Simulation summary

When Mn8Fe3Ni5 (Pm-3m) is calculated with r²SCAN, the unit-cell volume is 193.0 Å³ and the number of formula units Z is 1.